Simulation summary

formula & symmetry & functional & optical reflectivity R at 450 nm [%] & optical reflectivity R at 550 nm [%] & optical reflectivity R at 633 nm [%] & optical reflectivity R at 650 nm [%] \\
\hline
Ir$_{5}$Pd & Cmmm & DFT (r2SCAN) & 75 & 76 & 78 & 78 \\
Ac$_{2}$Au$_{3}$Al$_{4}$Ge & P-4m2 & DFT (r2SCAN) & 52 & 51 & 49 & 50 \\
Pd$_{9}$Cu$_{2}$In & P4/mmm & DFT (r2SCAN) & 60 & 65 & 68 & 69 \\
Ga$_{2}$Cu$_{2}$ScLa & P$\bar{3}$m1 & DFT (r2SCAN) & 47 & 44 & 49 & 48 \\
Ba$_{4}$Au$_{3}$ & R-3m & DFT (r2SCAN) & 37 & 35 & 60 & 60 \\
Ca$_{2}$ScPd$_{2}$ & P4/mbm & DFT (r2SCAN) & 47 & 49 & 56 & 57 \\
BaLa$_{2}$Pt$_{9}$ & R-3m & DFT (r2SCAN) & 53 & 57 & 59 & 59 \\
Ti$_{2}$RhCu & P4/mmm & DFT (r2SCAN) & 43 & 44 & 53 & 55 \\